Calculated properties

- PtZn2Au (P4/mmm): DFT (PBEsol) average DOS within approximately ±0.4 eV of the Fermi level 0.275 states/eV per atom, highest Gamma-point phonon wavenumber of the calculated cell 197.2 1/cm, alloy formation enthalpy from the P4/mmm parent compounds PtAu3 and PtZn3 -229.7 meV per atom
- cubic Y3Fe4Si4 (I-43m, cubic), Vac_{Y}× defect, supercell of 33 atoms: DFT (PBEsol) average DOS within approximately ±0.4 eV of the Fermi level 0.922 states/eV per atom
- orthorhombic UMoB4 (Cmmm, orthorhombic): DFT (r2SCAN) average DOS within approximately ±0.4 eV of the Fermi level 0.517 states/eV per atom
- NbWMo2Se8 (Pmm2): DFT (r2SCAN) average DOS within approximately ±0.4 eV of the Fermi level 0.308 states/eV per atom
- hexagonal PdAg3 (P6_3/mmc, hexagonal), Li_{Ag} defect, 1 out of 18: DFT (r2SCAN) average DOS within approximately ±0.4 eV of the Fermi level 0.263 states/eV per atom
- hexagonal Au9Ga2Bi (P6/mmm, hexagonal), Si_{Ga} defect, 1 out of 6: DFT (PBEsol) average DOS within approximately ±0.4 eV of the Fermi level 0.293 states/eV per atom
- tetragonal Pt5Zn (P4/mmm, tetragonal), Pd_{Pt} defect (site 2 of 3), 1 out of 20: r2SCAN+SOC average DOS within approximately ±0.4 eV of the Fermi level 0.964 states/eV per atom
- monoclinic Ca2Ag7AuP4 (Pm, monoclinic), (001)-plane biaxial strain: -2.4%: DFT (r2SCAN) average DOS within approximately ±0.4 eV of the Fermi level 0.165 states/eV per atom, strain energy 9.837 meV per atom, mean in-plane normal stress in the tension-positive convention -3.467 GPa